Simulation summary

Q: What does r2SCAN + SOC give for barium magnesium antimonide (BaMg2Sb2) (I4/mmm, No. 139)?
A: The hole-band spin splitting is 0.00 meV, the spin-splitting coefficient αVB is 0.00 eV Å, the energy separation of the spin-split conduction bands is 0.00 meV and the k-linear conduction-band spin-splitting coefficient is 0.00 eV Å.

Task: estimate the r2SCAN + SOC result for lanthanum palladium gallium oxide (La3PdGa5O14) (P321, No. 150).
Answer: hole-band spin splitting 0.00 meV and energy separation of the spin-split conduction bands 23 meV